DFT results

At the r²SCAN+rVV10 level, intermetallic CaMn₂Bi₂ in P-3m1 shows an effective mass of electrons of 0.96 mₑ. At the DFT-PBEsol level, the lithium tantalum oxide Li₃TaO₄ in C2/m ((001) in-plane biaxial strain of +1%) shows a min. optical phonon freq. at Γ (imag. as negative) of 89.28 cm-1, an orientationally averaged electronic relative permittivity εr,∞ of 3.997 and a polarization-averaged long-wavelength refractive index of 1.999. At the r²SCAN + spin-orbit coupling level, electrons in CsLaCdTe3 in Cmcm shows a max. power factor/τ (T = 300 K) of 6.6 ×10¹⁰ W/(m K² s), a max. power factor/τ (T = 600 K) of 14 ×10¹⁰ W/(m K² s) and a max. power factor/τ (T = 900 K) of 22 ×10¹⁰ W/(m K² s). According to r²SCAN shifted to the HSE06 gap, Rb3ScTa2O8 in P-3m1 has a refractive index n (λ → ∞) of 1.77, an optical dielectric constant of 3.14, a 589 nm refractive index of 1.80, a Δn(λ → ∞) of 0.043, a Δn(589 nm) of 0.045 and an Abbe value of 44. At the r²SCAN+U+rVV10 level, the sodium thallium nickel chloride NaTlNiCl₆ in P-31c shows an onset of opposite-spin states below the top of the valence band of 0.11 eV and an energy of the other spin channel's band edge above the conduction band minimum of 0.04 eV. At the DFT-r2SCAN level, the (1 1 0) surface of platinum tin telluride PtSnTe in P2₁3 (top layer Pt₂SnTe, then 2 Sn, from the bulk band edges) shows a VBM depth below vacuum of 4.6 eV. According to DFT-r2SCAN, intermetallic SrCu₃Ag₂ in P6/mmm has a volume per atom of 18 Å3/atom. According to r²SCAN+rVV10 and r²SCAN, K₃WO(SH)S₃ in Pmn2₁ has a maximum longitudinal piezoelectric stress coefficient of 0.12 C/m², a longitudinal piezoelectric d constant maximised over direction of 3.6 pC/N, a maximum shear piezoelectric coefficient d of 6.9 pC/N, an unsigned hydrostatic piezo coefficient dh of 3.3 pC/N, an effective g33 along the optimum direction of 69.6 mV m/N and a square of the maximum thickness-mode electromechanical coupling factor of 0.7 %. At the DFT-HSE06 level, the calcium magnesium oxide Ca₄MgO₅ in R-3m shows a calculated electronic band gap of 5.5 eV. At the WC level, Bi₂Te₂S in P-1 shows a calculated energy of the lowest unoccupied state relative to the highest occupied state of 0.161 eV. According to DFT-r2SCAN, Sr2ZrSnO6 in P21/c has a Fröhlich coupling constant α for electrons of 2.27, a stabilisation energy of the electron polaron of 156 meV, an electron effective mass including polaronic renormalisation of 0.92 mₑ and an average LO phonon energy of 67 meV. At the DFT-HSE06 level, the thallium magnesium osmium oxide TlMg₂OsO₆ in P1 shows a calculated smallest direct gap of 2.09 eV and a calculated density of 7.55 g cm⁻³. According to DFT-PBEsol, the lithium copper scandium sulfide LiCuSc₂S₄ in I-42m has a volume per atom of 21 Å3/atom. At the DFT-r2SCAN level, intermetallic La₂NiAuZn in P2₁/m shows an elastic modulus c46 of -3.7 GPa. According to DFT-r2SCAN, intermetallic CoNi₂ in Immm has a square root of the per-axis mean-square displacement (MSD) of Co at 0 K of 0.039 angstrom and a square root of the per-axis mean-square displacement (MSD) of Ni at 0 K of 0.039 angstrom. At the DFT-r2SCAN level, CrCo2Ir in Cmcm shows a bare Drude plasma energy of 3.93 eV, a lowest unscreened intraband plasma energy over electric-field directions of 3.57 eV, a LSPR quality factor −ε′/ε″ (λ = 633 nm) of 0.05, an opaque-surface solar absorptance α_sol of 33 %, a daylight transmittance of a 10 nm film of 9 % and a hyperbolic bandwidth of 0.00 eV.